Simulation summary

N2Sc4SeSn (space group P-6m2) (constrained to the Sc4SnC2Se lattice) was studied in r2SCAN (remark: doubtful), where its resistivity from phonons at 300 K (along c) equals 615.2 μΩ cm. Ti2MoZn3 (space group P4/mmm) was studied in r2SCAN, where its resistivity from phonons at 300 K (along c) equals 49.36 μΩ cm, its electron-phonon coupling constant λ equals 0.466 and its electrons' mean free path at 300 K equals 6.353 nm.